Y7Th2C3N3F6 (P3m1) by r2SCAN meta-GGA → formation energy -2.43 eV per atom
BaScZn4 (Pmmm) by PET-OMat-S (machine-learned potential) → formation energy -0.19 eV per atom
Zr6Ru5Zn (Immm) by r2SCAN meta-GGA → formation energy -0.62 eV per atom
Sr6TaSe8 (Fm-3m) by r2SCAN meta-GGA → formation energy -1.98 eV per atom
Sc2Zr5B12N (R-3m) by r2SCAN meta-GGA → formation energy -1.14 eV per atom
YPd5Au2 (I4/mmm) by r2SCAN meta-GGA → formation energy -0.49 eV per atom
Sr8As3P2 (Cmmm) by r2SCAN+rVV10 → formation energy -1.18 eV per atom
Nb2V2C3N (R-3m) by optB88-vdW (remark: doubtful: it includes the strain energy of another functional's geometry) → formation energy -0.71 eV per atom
KLuS2 (R-3m) by r2SCAN meta-GGA → formation energy -2.14 eV per atom
2H-SnS2 by PBE0 → formation energy -0.44 eV per atom; vs experimental value: formation enthalpy -167 kJ/mol, or -0.577 eV/atom (298 K)
Ba3CaSbTe2Cl (Immm) by DFT (PBEsol) → formation energy -1.65 eV per atom
CaNp4O12 (C2/m) by r2SCAN+U → formation energy -3.06 eV per atom
ordered Ba0.5Sr0.25Ca0.25Te (I4/mmm) by PET-OMat-S+D3(BJ) (machine-learned potential) → formation energy -1.70 eV per atom
Pd6CoAl2 (Fmmm) by OFR2 (remark: doubtful: it includes the strain energy of another functional's geometry) → formation energy -0.51 eV per atom
BaCuAlGe2 (I-4m2) by r2SCAN meta-GGA → formation energy -0.39 eV per atom
Zr5Sn3Sb (P6_3/mcm) by r2SCAN meta-GGA → formation energy -0.69 eV per atom